Calculated properties

## Ba2Zn2Sb2O [P63/mmc], at 300 K
r2SCAN+rVV10 results
ω at 50% κ_ph accumulation (100 nm grains): 60 cm-1
ω at 90% κ_ph accumulation (100 nm grains): 118 cm-1

## BaTb2O4 [Pnma], at 300 K
r2SCAN meta-GGA results
ω at 50% κ_ph accumulation (100 nm grains): 76 cm-1
ω at 90% κ_ph accumulation (100 nm grains): 146 cm-1

## BaO₄Te [P2₁/c, no. 14], 600 K
r2SCAN meta-GGA results
ω at 50% κ_ph accumulation (100 nm grains): 54 cm-1
ω at 90% κ_ph accumulation (100 nm grains): 366 cm-1

## CaHfLa₂O₆ [P2₁/c, no. 14], 300 K
r2SCAN meta-GGA results
ω at 50% κ_ph accumulation (100 nm grains): 54 cm-1
ω at 90% κ_ph accumulation (100 nm grains): 261 cm-1